First-principles data

[DFT (r2SCAN)] IrCdLa₂O₆ (P2₁/c, No. 14): enthalpy of formation = -2.39 eV atom⁻¹
[BLYP] marcasite-type OsP₂ (Pnnm, No. 58): enthalpy of formation = -0.42 eV atom⁻¹ [lab value: formation enthalpy = -0.455 eV/atom (298 K)]